When HgIn2Te4 (P-42m) (temperature: 300) is calculated with derived from AMSET without the carriers' screening of phonons (r2SCAN's bands fitted to HSE06's, with spin-orbit coupling), and from the phonons' Boltzmann equation (r2SCAN+rVV10), the peak figure of merit with holes at 600 K for the lattice scaled from 300 K is 0.69.